DFT results

α-Mg2V2O7 [P21/c], interstitial H (H_i)
functional: r2SCAN with HSE06 band edges
(1+/0) donor level above the valence band: 2.85 eV
(1+/0) donor level below the conduction band: 1.93 eV